DFT results

Within PET-OMAD-S (machine-learned potential), In₂GaBSb₂P₂ [Pmm2, #25] is found to have a volume of the unit cell (8 atoms) of 188.8 Å³.

Within HSE06 hybrid DFT, CaFeO(AsO₄) [P2₁2₁2₁, #19] is found to have a volume of the unit cell of 407.4 Å³ and a number of atoms in the cell of 32.

HgZn₂Se₂Te [P3m1, #156] was studied in DFT (PBEsol), where its volume of the unit cell equals 157.9 Å³, its number of formula units Z equals 1 and its volume per atom equals 26.31 Å³.

W₃Se₃S₂Te [Cm, #8] was studied in GFN1-xTB (tight binding) (remark: doubtful: it relaxed to a cell whose proportions differ from the given one's by over 8%), where its volume of the unit cell (Z = 2) equals 324.3 Å³.

Within PET-OMAD-S (machine-learned potential), LaPdSb [F-43m] is found to have a volume of the unit cell (Z = 4) of 310.1 Å³ and a volume per atom of 25.85 Å³.

ordered ZnS₀.₅Se₀.₅ [P3m1, #156] was studied in DFT (PBEsol), where its volume of the unit cell equals 83.20 Å³, its number of atoms in the cell equals 4 and its volume per atom equals 20.80 Å³.

Within vdW-DF-cx, ordered Ge₀.₂₅Si₀.₇₅ [P4̄m2, #115] is found to have a volume of the unit cell of 85.21 Å³, a number of atoms in the cell of 4 and a volume per atom of 21.30 Å³.

Within rigid-ion Morse (force field), barium titanium tin oxide (Ba₂TiSnO₆) [Fm3̄m, #225] is found to have a volume of the unit cell (40 atoms) of 536.0 Å³.